AuIn in Pm-3m by PBE => unit cell volume 43.14 Å³, number of formula units Z 1
Mg3O2S in #63 by r²SCAN+rVV10 => unit cell volume (Z = 12) 923.8 Å³, volume per atom 12.83 Å³
MgS in #136 by LDA => unit cell volume 182.9 Å³, number of formula units Z 4
FeNi2MgN in #123 by r2SCAN => unit cell volume (Z = 1) 55.80 Å³